First-principles data

## CN (Pnnm)
MS-PBEl results
cell volume (Z = 4): 49.79 Å³

## lanthanum polonide (Fm3̄m)
TM results
unit-cell volume: 284.2 Å³
number of atoms in the cell: 8